compound; symmetry; method; result
Rh2LaSbP; P4/nmm; DFT-r2SCAN; "shear modulus 62.1 GPa; Young's modulus E 162 GPa; ν 0.30; crystallographic density D_x 8.51 g/cc; bulk modulus 137 GPa; A_U 0.03"
C3H2AgN3O2; P21/c; r2SCAN+rVV10; "electric field gradient V_zz at Ag 7.60 ×10²¹ V/m²; (V_xx − V_yy)/V_zz at the Ag site 0.68"